Calculations on Ba2SnTiO6 (Fm-3m) with vdW-DF-C09 yield a cell volume (40 atoms) of 537.8 Å³ and a volume per atom of 13.44 Å³.
Calculations on In2O3 (R3m) with GGA-PBEsol yield a cell volume V (hexagonal axes, 15 atoms) of 201.3 Å³.
With SevenNet-0 (machine-learned potential), we obtain for Re2CoSn3 (Cmmm) a unit cell volume of 239.4 Å³, a number of atoms in the cell of 12 and a volume per atom of 19.95 Å³.
Calculations on SrSnAs2 (R-3m) with r2SCAN+rVV10 yield a volume of the conventional unit cell (hexagonal axes) of 314.0 Å³, a number of formula units Z of 3 and a volume per atom of 26.17 Å³.
With r²SCAN, we obtain for FeB-type YPt (Pnma) a unit cell volume (8 atoms) of 176.5 Å³.
Calculations on rock-salt PbSe (Fm-3m) with LDA yield a cell volume V of 220.1 Å³, a number of atoms in the cell of 8 and a volume per atom of 27.51 Å³.
With r2SCAN+rVV10, we obtain for KHCl2 (I4/mcm) a volume of the conventional unit cell (16 atoms) of 360.3 Å³ and a volume per atom of 22.52 Å³.
Calculations on CuAlO2 (I-42d) with r²SCAN yield a volume of the unit cell (Z = 4) of 175.0 Å³.
With AM05, we obtain for CrC (Fm-3m) a unit cell volume (Z = 4) of 65.40 Å³.
With r2SCAN+rVV10, we obtain for Y4BeI5 (C2/m) a unit cell volume (Z = 2) of 648.6 Å³.
Calculations on WV2SiC4 (P3m1) with GGA-PBEsol yield a unit-cell volume (Z = 1) of 90.16 Å³.
Calculations on CrSbPo (Pca21) with r2SCAN+rVV10 yield a volume of the unit cell of 309.2 Å³ and a number of atoms in the cell of 12.
With rev-vdW-DF2, we obtain for SnBr2 (P42/mnm) a volume of the unit cell of 218.8 Å³ and a number of formula units Z of 2.
Calculations on CFN (I4mm) with PET-MAD-S 1.6+D3(BJ) (machine-learned potential) yield a unit cell volume of 97.06 Å³, a number of atoms in the cell of 6 and a volume per atom of 16.18 Å³.
Calculations on TiTaO4 (P21/c) with r²SCAN yield a unit cell volume of 269.5 Å³, a number of formula units Z of 4 and a volume per atom of 11.23 Å³.
Calculations on BaCO3 (R3m) with r2SCAN+rVV10 (remark: doubtful: it relaxed to a cell whose proportions differ from the given one's by over 8%) yield a conventional cell volume (hexagonal axes, Z = 3) of 214.9 Å³.
With r2SCAN+rVV10, we obtain for MoF3 (R-3c) (remark: not the ground state; doubtful: it relaxed to a cell whose proportions differ from the given one's by over 8%) a unit cell volume (hexagonal axes) of 319.2 Å³ and a number of formula units Z of 6.
With HSEsol, we obtain for SbAsBi6 (R3m) a cell volume (hexagonal axes) of 787.7 Å³ and a number of atoms in the cell of 24.
Calculations on Li2Mo2O5(SeO3)2 (Pmn21) with revPBE yield a conventional cell volume (Z = 12) of 2987 Å³.
With GGA-PBEsol, we obtain for LiPdGaF6 (P-31c) a conventional cell volume of 204.7 Å³, a number of atoms in the cell of 18 and a volume per atom of 11.37 Å³.
With SevenNet-0 (machine-learned potential), we obtain for In2GeTe6 (C2/c) a volume of the conventional unit cell of 1548 Å³ and a number of atoms in the cell of 36.
Calculations on LaHBrI (R3m) with HSE06+D3 yield a volume of the unit cell (hexagonal axes) of 338.8 Å³, a number of formula units Z of 3 and a volume per atom of 28.23 Å³.
Calculations on Ni6AuAg3In2 (P3m1) with N12 yield a volume of the unit cell of 188.1 Å³ and a number of formula units Z of 1.
With PET-MAD-S 1.6 (machine-learned potential), we obtain for InAl2GaAsSb3 (Pm) a volume of the conventional unit cell of 231.2 Å³ and a number of formula units Z of 1.
Calculations on GaC6 (P6/mmm) with GGA-PBE yield a volume of the conventional unit cell (Z = 1) of 101.4 Å³ and a volume per atom of 14.49 Å³.
With r²SCAN, we obtain for Sb2O2BrCl (P-1) a cell volume V of 290.9 Å³ and a number of atoms in the cell of 12.
With r²SCAN, we obtain for Cs4KAu5 (P4/mmm) a cell volume V of 371.2 Å³ and a number of formula units Z of 1.
With SevenNet-l3i5 (machine-learned potential), we obtain for MoIrNi (P21/m) (remark: doubtful: it relaxed to a cell whose proportions differ from the given one's by over 8%) a cell volume V (6 atoms) of 81.67 Å³.
Calculations on InGeTe2 (P4/mmm) with r²SCAN yield a unit-cell volume of 113.8 Å³ and a number of atoms in the cell of 4.
With LDA, we obtain for Nb2Ti3N5 (I4/mmm) a cell volume (Z = 2) of 192.9 Å³.
With r2SCAN+U, we obtain for Li2CoInO4 (P4122) a volume of the unit cell of 293.8 Å³ and a number of formula units Z of 4.
Calculations on RbFeSe2 (I-4m2) with r²SCAN (remark: not the ground state; doubtful: it relaxed to a cell whose proportions differ from the given one's by over 8%) yield a conventional cell volume of 225.0 Å³, a number of atoms in the cell of 8 and a volume per atom of 28.13 Å³.